First-principles data

ZnCo2Cl6 (C2/c); r2SCAN+U+rVV10; Zn 3d electron count per atom (filled states): 10; band center ε_3d − E_VBM of occupied Zn states: -5.22 eV; Co 3d electron count per atom (filled states): 7.2; band center ε_3d − E_VBM of occupied Co states: -2.86 eV; Cl 3p electron count per atom (filled states): 5.6; band center ε_3p − E_VBM of occupied Cl states: -1.93 eV
K2HgTiO4 (C2); r²SCAN; m*_DOS (electrons): 1.1 mₑ; effective conduction band density of states (300 K): 2.7e+19 per cm³; energy offset of the second conduction band from the first: 1.74 eV; hole effective mass mp*: 2.0 mₑ; effective hole mass for density of states calculations: 3.7 mₑ; valence band effective density of states Nv at 300 K: 1.8e+20 per cm³
Nb2PdS6 (C2/m), dilute Al solute; r2SCAN+rVV10 (remark: it replaces Pd; with a chemical potential of -0.91 eV for the replaced atom); solution energy relative to the elemental solute: -1.79 eV
Pd2TiTe3 (P21/m); r2SCAN+rVV10; 4d-projected local density of states at the Fermi level per eV per palladium atom: 0.57; 3d-projected local density of states at the Fermi level per eV per titanium atom: 0.77; 5s-projected local density of states at the Fermi level per eV per tellurium atom: 0.010; 5p-projected local density of states at the Fermi level per eV per tellurium atom: 0.66